Calculated properties

| crystal | symmetry | method | result |
|---|---|---|---|
| In2GaP3 | P3m1 | PET-OMat-S+D3(BJ) (machine-learned potential) | volume of the conventional unit cell (Z = 1) 142.5 Å³ |
| SrC2 | P-1 | PBEsol | volume of the conventional unit cell 55.83 Å³; number of atoms in the cell 3; volume per atom 18.61 Å³ |
| CrNbO4 | C2/m | r2SCAN | volume of the conventional unit cell (24 atoms) 298.8 Å³; volume per atom 12.45 Å³ |
| La4Cu6MnS10 | P-1 | BLYP | volume of the conventional unit cell (21 atoms) 443.1 Å³ |